Calculated properties

r2SCAN predicts that CaBi2UO8 in Cmmm has an energy above hull (E_hull) of 99 meV/atom, an energy of cohesion of 5.09 eV per atom, a DOS at EF of 0.15 per eV per atom, a band-structure Sommerfeld coefficient γ_band of 4.3 mJ/(mol K²), a crystallographic density Dx of 7.51 g/cm^3 and a formation energy with SOC of -2.129 eV per atom.
r2SCAN gives Ta2N in P-31m a 50 K vibrational entropy of 5.4 J/(mol K), a 100 K vibrational entropy of 22.5 J/(mol K), a 200 K vibrational entropy of 52.5 J/(mol K), a 298 K vibrational entropy of 75.0 J/(mol K), a 600 K vibrational entropy of 121.5 J/(mol K) and a 1000 K vibrational entropy of 158.4 J/(mol K). Measurements on Ta2N (hexagonal) find a standard entropy of 74.5 J/(mol K) (298 K).
r2SCAN predicts that Sr8PdGa2 in C2/m has an energy above hull (E_hull) of 71 meV/atom, an energy of cohesion of 2.45 eV per atom, a DOS at EF of 0.73 per eV per atom, a band-structure Sommerfeld coefficient γ_band of 18.9 mJ/(mol K²) and a crystallographic density Dx of 3.82 g/cm^3.
r2SCAN predicts that CaZrIr2Al in I-4m2 has an energy above hull (E_hull) of 27 meV/atom, an energy of cohesion of 5.94 eV per atom, a DOS at EF of 0.49 per eV per atom, a band-structure Sommerfeld coefficient γ_band of 5.75 mJ/(mol K²), a crystallographic density Dx of 8.92 g/cm^3 and a formation energy with SOC of -0.796 eV per atom.
PBEsol+DMFT predicts that TiSeTe in P6_3mc has a Sommerfeld coefficient γ of 4.284 mJ/(mol K²).
PBEsol+DMFT gives Ba2CoZnN in P4/mmm a Sommerfeld coefficient γ of 9.550 mJ/(mol K²).
r2SCAN gives BaPt4Ga2 in P42/mnm an energy above hull (E_hull) of 96 meV/atom, an energy of cohesion of 5.07 eV per atom, a DOS at EF of 0.47 per eV per atom, a band-structure Sommerfeld coefficient γ_band of 7.84 mJ/(mol K²), a crystallographic density Dx of 13.63 g/cm^3 and a formation energy with SOC of -0.694 eV per atom.
r2SCAN predicts that La2RuRh3P4 in P-4m2 has an energy above hull (E_hull) of 5 meV/atom, an energy of cohesion of 5.61 eV per atom, a DOS at EF of 0.42 per eV per atom, a band-structure Sommerfeld coefficient γ_band of 9.9 mJ/(mol K²) and a crystallographic density Dx of 7.97 g/cm^3.